Calculated properties

| Compound | Space group | Functional | Remark | net moment m per formula unit [μ_B] |
|---|---|---|---|---|
| Ba1 O1 | P6$_3$/mmc | HSE06 | - | 0.00 |
| Cd1 Co1 F6 Tl2 | R$\bar{3}$m | r²SCAN+U | - | 0.00 |
| RuIr2TaO8 | Cmm2 | revPBE | another spin order may be lower | 0.78 |
| AgAl5S8 | F-43m | r²SCAN+rVV10 | - | 0.00 |
| Mg4TeSe3 | P63mc | r²SCANh | - | 0.00 |
| Ga2 Ge1 O5 | Cmcm | HSE06 | - | 0.00 |
| Cr1 K1 Na2 O3 | P4$_2$/mnm | PBE+U | - | 0.00 |
| B12 Mg1 Si2 | Pnma | r2SCAN | - | 0.00 |
| Br4 Cu3 Ga3 Se4 | P$\bar{4}$ | r2SCAN | - | 0.00 |
| VRh | Pm-3m | WC | - | 1.63 |
| Ce1 Na3 Np2 Te6 | C2/m | r²SCAN+rVV10 | - | 9.0 |
| Ge1 Ta1 Tm1 | P4/nmm | r2SCAN | 4f moments left out | 0.6 |
| Ba3NiSb6 | C2/m | r2SCAN | - | 0.00 |
| Cu1 Mg1 P1 S4 | I$\bar{4}$ | r2SCAN | - | 0.00 |
| Ca1 F18 N1 O1 P3 | P1 | r²SCAN+rVV10 | - | 0.00 |
| Ac3 Ag1 S2 | P4/nmm | r²SCAN+rVV10 | - | 0.00 |
| GdY3Ni4Sb4 | P-43m | PBEsol | another spin order may be lower | 7.00 |
| Al6 Au2 Pt1 | Immm | PBEsol | - | 0.00 |
| Cu2 O5 W1 | C2/m | optB88-vdW | - | 0.00 |
| Co1 Cu3 | R$\bar{3}$m | WC | other calculations of this phase find no net moment | 1.59 |
| Hf1 Ir3 | Pm$\bar{3}$m | r2SCAN | - | 0.00 |
| tolbachite (CuCl$_2$) | - | optB88-vdW | in its own antiferromagnetic order | 0.00 |
| Ge7 O16 Si1 | Immm | HSE06 | - | 0.00 |
| Al7 Cu12 Ga5 S24 | P1 | r2SCAN | - | 0.00 |